La4O2Se3S [Pmc21] | vdW-DF-cx (remark: doubtful: it includes the strain energy of another functional's geometry) | ΔE$_{mix}$ vs. Pnma La$_{2}$OS$_{2}$ and Pnma La$_{2}$OSe$_{2}$ 10.24 meV per atom